Simulation summary

IO3 (P-1) by r²SCAN+rVV10 → layer electron affinity 5.66 eV, layer thickness between outermost nuclei 2.50 Å, layer spacing in the crystal 4.75 Å, shortest contact between layers 2.82 Å
BaSb2F12 (P-1) by r²SCAN+rVV10 → layer electron affinity 5.08 eV, layer thickness between outermost nuclei 7.85 Å, layer spacing in the crystal 8.65 Å, shortest contact between layers 2.79 Å
SbSiTe₃ (R3̄) by r²SCAN+rVV10 → layer electron affinity 3.79 eV, layer thickness between outermost nuclei 3.92 Å, layer strain when freed -0.3 %, layer spacing in the crystal 7.21 Å, shortest contact between layers 4.08 Å
FeRe2O8 (C2/m) by r²SCAN+U+rVV10 → layer electron affinity 4.88 eV, layer net moment 4 μB per formula unit, layer thickness between outermost nuclei 6.68 Å, layer spacing in the crystal 5.53 Å, shortest contact between layers 2.89 Å